formula	symmetry	method	result
MgFe4TiO8	C2/m	r²SCAN+U	crystal density 4.67 g/cc; ΔE vs. competing phases 16 meV per atom
KMgH$_3$ (potassium magnesium hydride)	#221	r²SCAN	crystal density 1.74 g/cc; ΔE vs. competing phases -17 meV per atom; cohesive energy (E$_{coh}$) 2.28 eV per atom
NaAsSe$_2$	#9	r²SCAN	crystal density 3.96 g/cc; ΔE vs. competing phases -38 meV per atom; cohesive energy (E$_{coh}$) 2.90 eV per atom
LuAl(BO$_3$)$_2$	#148	GGA-PBE	crystal density 5.44 g/cc; ΔE vs. competing phases 9 meV per atom; cohesive energy (E$_{coh}$) 6.76 eV per atom